orthorhombic V2Fe3Rh3 (Pmmm) | r2SCAN+SOC | spin magnetization 0.69 T
monoclinic C14H20N2O2 (P21/c) | r2SCAN+rVV10 | EFG V_zz (O) -18.8 ×10²¹ V/m² | asymmetry parameter of the electric field gradient at O 0.82 | absolute value of the nuclear quadrupole coupling constant of oxygen 11.6 MHz | maximum oxygen nuclear quadrupole resonance (NQR) frequency 3.17 MHz | EFG V_zz (N) -10.8 ×10²¹ V/m² | asymmetry parameter of the electric field gradient at N 0.04
tetragonal Ba2CuGa7 (P4mm) | r²SCAN | absorption cross section per unit volume of a small sphere in water from 400 to 700 nm 14 μm²/μm³ | absorption cross section per unit volume of a small sphere in water from 700 to 1350 nm 5.9 μm²/μm³
cubic W3Cr (Pm-3n) | rMS-RPBEl | cell volume per atom 14.9 Å³ per atom
trigonal LaTiSbO6 (P-31c) | r²SCAN | E_hull 8 meV per atom | atomization energy per atom 5.98 eV atom⁻¹ | calculated density 5.48 g/cm³ | formation energy per atom including spin-orbit coupling -2.838 eV atom⁻¹
tetragonal CrRhAl5 (P4/mmm) | r2SCAN+SOC | anisotropy constant K -0.068 MJ/m³ | magnetocrystalline energy -0.046 meV per magnetic atom | spin magnetization 0.34 T
tetragonal Y3HfGa12 (P4/mmm) | r²SCAN | Y 4d orbital occupancy per atom 2.5 | occupied Y 4d band centre relative to E_F -2.73 eV | Hf 5d orbital occupancy per atom 3.2 | occupied Hf 5d band centre relative to E_F -2.86 eV | Ga 4s orbital occupancy per atom 1.1 | occupied Ga 4s band centre relative to E_F -6.21 eV
monoclinic CsGa3I8 (C2/m) | r2SCAN+rVV10 | centroid of the occupied I 5p PDOS (E_VBM = 0) -1.88 eV